{"formula": "CuKNa2O2", "sg": "I4mm, tetragonal", "xc": "r²SCAN", "EFG tensor eigenvalue V_zz for K [×10²¹ V/m²]": 0.76, "K quadrupolar asymmetry parameter η_Q": 0.00, "abs(C_Q) for K [MHz]": 1.11, "max. NQR freq. (K) [MHz]": 0.555, "EFG tensor eigenvalue V_zz for Na [×10²¹ V/m²]": -2.14, "Na quadrupolar asymmetry parameter η_Q": 0.85}
{"formula": "GaRh2Ti", "sg": "P4/mmm, tetragonal", "xc": "GGA-PBEsol", "ρ × λ (directional average) [10⁻¹⁶ Ω m²]": 9.398, "ρ_0λ within the basal plane [10⁻¹⁶ Ω m²]": 11.23, "ρλ product along [001] [10⁻¹⁶ Ω m²]": 7.089, "ν_VRH": 0.341, "speed of sound (longitudinal, polycrystalline) [km/s]": 5.701, "shear sound speed (polycrystalline) [km/s]": 2.802}
{"formula": "InPd14Te", "sg": "P4/mmm, tetragonal", "xc": "r²SCAN", "computed energy gap including spin-orbit interaction [eV]": 0.00}
{"formula": "Fm-3m Au(100) on F-43m GaN(100)", "xc": "r2SCAN+rVV10", "shortest film–substrate distance [Å]": 2.13, "interface dipole Δ [eV]": -2.07}